compound & symmetry & method & result \\
\hline
Hf2CS MAX phase & P6_3/mmc & r2SCAN & volume of the unit cell (Z = 2) 118.8 Å³ \\
PbIn2HgI4 & C2/m & PBEsol & unit-cell volume 575.3 Å³; number of atoms in the cell 16 \\
Cu6Ni2Tb3CsSi6As2 & P-4m2 & r2SCAN & unit-cell volume (20 atoms) 348.4 Å³; volume per atom 17.42 Å³ \\
IrLa2 & Pnnm & MACE-MPA-0 (machine-learned potential) & volume of the conventional unit cell (6 atoms) 201.4 Å³ \\